r2SCAN+U+rVV10 run on monoclinic K2Fe2Cl7 in C2/m, No. 12 (remark: elastically unstable) finished: stiffness coefficient c44 = 4.2 GPa, stiffness coefficient c55 = 9.1 GPa, stiffness coefficient c66 = 1.8 GPa, stiffness coefficient c15 = -3.4 GPa, stiffness coefficient c25 = 1.4 GPa, stiffness coefficient c35 = 0.4 GPa
r2SCAN+rVV10 and r2SCAN run on monoclinic BaAu2GeSe2S2 in C2, No. 5 finished: stiffness coefficient c46 = -5.6 GPa
r2SCAN run on orthorhombic Li3AlGeO5 in Pna21, No. 33 finished: stiffness coefficient c44 = 59.0 GPa, stiffness coefficient c55 = 50.7 GPa, stiffness coefficient c66 = 50.8 GPa
r2SCAN+U run on K6Fe2O5 in Cm finished: stiffness coefficient c11 = 58.6 GPa, stiffness coefficient c12 = 25.0 GPa, stiffness coefficient c13 = 30.1 GPa, stiffness coefficient c22 = 56.5 GPa, stiffness coefficient c23 = 21.5 GPa, stiffness coefficient c33 = 48.1 GPa
r2SCAN run on TmMo6Se8 Chevrel phase finished: stiffness coefficient c15 = 3.9 GPa
r2SCAN+rVV10 and r2SCAN run on Mg2ZnTe3 in Cc finished: stiffness coefficient c46 = -5.9 GPa
r2SCAN run on triclinic K2PbO2 in P-1, No. 2 finished: stiffness coefficient c45 = -0.4 GPa, stiffness coefficient c46 = 0.2 GPa, stiffness coefficient c56 = 0.3 GPa
r2SCAN run on hexagonal Y3Ir2In4 in P-6, No. 174 finished: stiffness coefficient c11 = 146 GPa, stiffness coefficient c12 = 60.4 GPa, stiffness coefficient c13 = 79.3 GPa, stiffness coefficient c33 = 118 GPa, stiffness coefficient c44 = 59.0 GPa
r2SCAN run on monoclinic Pd8Au3 in C2/m, No. 12 finished: stiffness coefficient c11 = 236 GPa, stiffness coefficient c12 = 160 GPa, stiffness coefficient c13 = 130 GPa, stiffness coefficient c22 = 202 GPa, stiffness coefficient c23 = 163 GPa, stiffness coefficient c33 = 229 GPa
r2SCAN run on monoclinic LaTa2O5N in P21, No. 4 finished: stiffness coefficient c44 = 72.9 GPa, stiffness coefficient c55 = 100 GPa, stiffness coefficient c66 = 97.3 GPa, stiffness coefficient c15 = -1.3 GPa, stiffness coefficient c25 = -0.5 GPa, stiffness coefficient c35 = -0.1 GPa
r2SCAN+U run on FeZrTaO6 in P42nm finished: stiffness coefficient c11 = 272 GPa, stiffness coefficient c12 = 184 GPa, stiffness coefficient c13 = 154 GPa, stiffness coefficient c33 = 448 GPa, stiffness coefficient c44 = 99.6 GPa, stiffness coefficient c66 = 194 GPa
r2SCAN run on monoclinic Ca2HfNbN4 in P2/m, No. 10 finished: stiffness coefficient c11 = 411 GPa, stiffness coefficient c12 = 93.7 GPa, stiffness coefficient c13 = 87.4 GPa, stiffness coefficient c22 = 404 GPa, stiffness coefficient c23 = 90.0 GPa, stiffness coefficient c33 = 381 GPa
r2SCAN run on tetragonal Ni3ZnGa2 in P4/mmm, No. 123 finished: stiffness coefficient c11 = 186 GPa, stiffness coefficient c12 = 168 GPa, stiffness coefficient c13 = 166 GPa, stiffness coefficient c33 = 188 GPa, stiffness coefficient c44 = 107 GPa, stiffness coefficient c66 = 107 GPa
r2SCAN run on Nb12Sn3Sb in Pmmm finished: stiffness coefficient c44 = 38.8 GPa, stiffness coefficient c55 = 41.0 GPa, stiffness coefficient c66 = 39.5 GPa
r2SCAN run on orthorhombic Hf4MnRu3 in Pmmm, No. 47 finished: stiffness coefficient c44 = 142 GPa, stiffness coefficient c55 = 83.3 GPa, stiffness coefficient c66 = 81.8 GPa
r2SCAN run on monoclinic Fe2Ir in C2/m, No. 12 finished: stiffness coefficient c46 = 0.7 GPa